| Crystal | Symmetry | System | Functional | Remark | Result |
|---|---|---|---|---|---|
| KCdSbCl6 | P312 | -3% biaxial strain in the (0001) plane, other dimensions held | HSE06 | - | calculated Eg 4.30 eV |
| C8H6O2N2S4 | P-1 | - | r2SCAN+rVV10 | - | n(N 2p) per atom summed over filled states 3.1; occupied N 2p band center relative to the valence band maximum -6.32 eV; n(S 3p) per atom summed over filled states 4.0; occupied S 3p band center relative to the valence band maximum -2.78 eV |
| Fe2SnBr8 | C2/m | - | r2SCAN+U+rVV10 | - | mean atomic spin moment of iron including its induced spin density 5 μ_B |
| HgBeS2 | Pna2_1 | - | r2SCAN | - | piezoelectric stress coefficient e33 maximized over crystal orientation 0.30 C m⁻²; longitudinal piezoelectric d constant maximised over direction 3.6 pC/N; maximum shear piezoelectric coefficient d 8.1 pC/N; hydrostatic piezoelectric strain coefficient (magnitude) 1.0 pC/N; maximum longitudinal piezoelectric voltage coefficient 31.1 mV m/N; largest squared thickness coupling factor 0.5 % |
| CrMn4Ru | C2 | - | r2SCAN | - | ωp 2.02 eV; vF,rms 1.82 ×10⁵ m/s; resistivity–mean free path product (ρλ) 24.2 ×10⁻¹⁶ Ω m²; lowest free-carrier plasma energy 1.30 eV; ωp,max 2.30 eV; ρ × λ (best axis) 18.7 ×10⁻¹⁶ Ω m² |
| MnFeB3 | Cmcm | u: 7.0, double counting: fixed, bands: r2scan, kelvin: 600 | r2SCAN+DMFT at 600 K with U = 7 eV and a fixed double counting | - | share of the density of states projected onto magnetic ions at the poorer gap edge in dynamical mean-field theory (0 if there is no gap or a wide band sets it) 0.00 % |
| rhodium(0001) surface | R-3m | 19.6 Å film | WC | - | density of electronic states g(E) within roughly 0.2 eV on either side of the Fermi level 1.641 states/eV per atom |
| K2CdMnCl6 | Fm-3m | - | r2SCAN+U+rVV10 shifted to the HSE06 gap | - | direct-transition absorption onset at α = 10 × 10⁴ cm⁻¹ 5.08 eV; α_direct at λ = 589 nm 0.00 per μm; ideal solar cell efficiency for a 0.5 μm thick absorber with direct absorption only 0.1 % |
| W2Be17 | R-3m | - | r2SCAN | - | N(EF) 0.27 per eV per atom |
| BeZnSeTe | R3m | - | PET-OMat-S (machine-learned potential) | - | volume 23.1 A^3/atom |
| PZT 50/50 | I4mm | O 1s core electrons | HSE06 | - | EB referred to the valence-band maximum (VBM) 526.89 eV |
| K3La2PrO6 | C2/m | - | r2SCAN | 4f levels left out | convex hull distance ΔE_hull 0.0 meV/atom; ρ 4.74 g/cm3 |